Computed values

Tl2Ti2AsPSe10 in Cm by PBE0 (remark: doubtful: it includes the strain energy of another functional's geometry) => TlTiPSe5–TlTiAsSe5 mixing energy (P-1 endmembers as reference) 0.274 meV per atom